According to HSE06 hybrid DFT, cubic Na3TeF (Pm-3m) has a unit cell volume of 103.0 Å³ and a number of atoms in the cell of 5. At the PET-OMAD-S (machine-learned potential) level, rhombohedral ordered HgSe0.25Te0.75 (R3m) shows a unit-cell volume (hexagonal axes) of 796.3 Å³ and a number of atoms in the cell of 24. At the HISS+SOC level, MgHgZn2Se2S2 (Cm) shows a unit cell volume of 371.7 Å³ and a number of formula units Z of 2. According to DFT (PBE), trigonal SiNb2N3 (P-3m1) has a volume of the unit cell (Z = 2) of 117.8 Å³. At the HSE06 hybrid DFT level, monoclinic Na2ZrO3 (C2/c) shows a cell volume of 598.1 Å³ and a number of formula units Z of 8. At the r²SCAN+D3(BJ) level, cubic LiGa2 (Fm-3m) shows a unit cell volume of 200.3 Å³ and a number of atoms in the cell of 12. According to DFT-LDA, cubic IrAsSe (P213) has a unit cell volume (Z = 4) of 206.5 Å³. At the HSE06 hybrid DFT level, tetragonal Ga2S2Se (I41md) shows a conventional cell volume of 504.2 Å³, a number of formula units Z of 4 and a volume per atom of 25.21 Å³. At the r2SCAN meta-GGA level, Zr4Ag3Au5 (I4mm) shows a conventional cell volume of 460.5 Å³ and a number of formula units Z of 2. At the r2SCAN meta-GGA level, Ti2Al2N (R-3m) shows a volume of the unit cell (hexagonal axes) of 208.4 Å³ and a number of atoms in the cell of 15. According to r²SCAN+rVV10, NaCl-type SnSe has a volume of the unit cell (Z = 4) of 214.6 Å³. At the DFT (PBEsol) level, monoclinic Cu2NiZrO4 (P2/m) shows a unit cell volume (8 atoms) of 95.87 Å³. According to r²SCAN+U, triclinic Hg2Co3O8 (P-1) has a unit cell volume (13 atoms) of 145.6 Å³. At the DFT (PBEsol) level, orthorhombic AuAg2Bi2 (Cmce) shows a volume of the unit cell (20 atoms) of 450.5 Å³. According to DFT (PBEsol), orthorhombic Ba3PdN (Cmcm) has a conventional cell volume (20 atoms) of 577.0 Å³. According to DFT (PBEsol), rhombohedral TlPF6 (R-3) has a volume of the unit cell (hexagonal axes) of 358.3 Å³ and a number of atoms in the cell of 24. At the vdW-DF2 level, cubic Na2PtF6 (Fm-3m) shows a volume of the conventional unit cell of 515.5 Å³, a number of formula units Z of 4 and a volume per atom of 14.32 Å³. At the r²SCAN+U+rVV10 level, tetragonal Cs2MnF5 (P4/mmm) shows a unit cell volume (8 atoms) of 167.9 Å³. According to DFT-LDA, Ti6Al2C (Fm-3m) (remark: doubtful) has a unit cell volume of 527.5 Å³ and a number of formula units Z of 4. According to DFT (PBEsol), orthorhombic BaCaPd2O6 (Amm2) has a unit cell volume of 243.8 Å³, a number of formula units Z of 2 and a volume per atom of 12.19 Å³. At the PET-OMat-S (machine-learned potential) level, rhombohedral TiSn3S4TeSe3 (R3m) shows a volume of the unit cell (hexagonal axes, Z = 3) of 939.6 Å³. At the r2SCAN meta-GGA level, hexagonal Li3Pd4Cu3 (P-6m2) shows a cell volume V of 132.2 Å³ and a number of formula units Z of 1. According to revPBE, CrB-type ScSi has a volume of the unit cell (8 atoms) of 147.8 Å³. At the DFT (PBEsol) level, orthorhombic Fe3Al2 (Fdd2) shows a unit-cell volume (Z = 8) of 483.2 Å³.